tetragonal Al2PAs [P-4m2] by PBE+D4 -> cell volume 171.5 Å³, number of formula units Z 2
rhombohedral Nb3Ta4C6 [R3] by r2SCAN -> cell volume (hexagonal axes) 466.4 Å³, number of atoms in the cell 39
cubic RhRu7 [Fm-3m] by MS2 -> cell volume 424.7 Å³, number of formula units Z 4, volume per atom 13.27 Å³
cubic ZnNiP [F-43m] by r2SCAN -> cell volume (12 atoms) 161.2 Å³
orthorhombic PdRb2S2 [Cmc2_1] by r2SCAN -> cell volume 546.8 Å³, number of formula units Z 4, volume per atom 27.34 Å³
rhombohedral PuTh2La2 [R-3m] by r2SCAN -> cell volume (hexagonal axes) 501.6 Å³, number of atoms in the cell 15, volume per atom 33.44 Å³
hexagonal Rh3HfGe2 [P6_3/mmc] by r2SCAN -> cell volume (Z = 2) 181.7 Å³
ScZrFe4 [F-43m] by r2SCAN -> cell volume 353.5 Å³, number of atoms in the cell 24
tetragonal Ag8ScZr [P4/m] by optB88-vdW -> cell volume 180.8 Å³, number of atoms in the cell 10
trigonal CuFeSrAs2 [P3m1] by r2SCAN -> cell volume (5 atoms) 105.1 Å³, volume per atom 21.02 Å³
rhombohedral GaInAl2O6 [R3] by MACE-MPA-0 (machine-learned potential) -> cell volume (hexagonal axes) 299.2 Å³, number of formula units Z 3
orthorhombic Sn3Zn6In2Sr4Ge5 [Fmm2] by PET-MAD-S 1.6 (machine-learned potential) -> cell volume (80 atoms) 1848 Å³
β-PbLi by PBEsol -> cell volume (Z = 1) 43.18 Å³
rhombohedral ZnSe (zinc monoselenide) [R3m] by PET-MAD-S 1.6+D3(BJ) (machine-learned potential) -> cell volume (hexagonal axes, Z = 9) 402.8 Å³
MgZn2O3 [C2/m] by LDA -> cell volume (Z = 4) 222.1 Å³
monoclinic TaSbO5 [Pm] by PBE -> cell volume (Z = 1) 98.87 Å³
orthorhombic NbGaF8 [Cmmm] by r2SCAN+D3(BJ) (remark: doubtful: two programs disagree under rev-vdW-DF2) -> cell volume 243.7 Å³, number of atoms in the cell 20, volume per atom 12.18 Å³
triclinic C16H26N2O7 [P1] by r2SCAN+rVV10 -> cell volume 416.2 Å³, number of formula units Z 1
B2 ZrRu [Pm-3m] by MACE-MPA-0 (machine-learned potential) -> cell volume (2 atoms) 35.21 Å³, volume per atom 17.60 Å³
cubic Sc2CdS4 [Fd-3m] by vdW-DF-cx -> cell volume 1224 Å³, number of formula units Z 8, volume per atom 21.86 Å³
AgRbK2OI2 [I4mm] by PBEsol -> cell volume 473.1 Å³, number of formula units Z 2
GeSi7 [P-43m] by r2SCAN -> cell volume (8 atoms) 163.2 Å³
monoclinic AlIn2PAs2 [Cm] by PBEsol -> cell volume 303.6 Å³, number of atoms in the cell 12
tetragonal LiCl (lithium chloride) [I4/mmm] by optB88-vdW -> cell volume (Z = 4) 159.3 Å³